Computed values

Within DFT (PBEsol), CoNbSb3Ta in I212121, No. 24 (remark: another spin order may be lower) is found to have a total spin moment of 0.74 μB/formula unit.
Br3CsEu in Pnma, No. 62 was studied in r2SCAN+rVV10, where its total spin moment per formula unit equals 7.0 μB.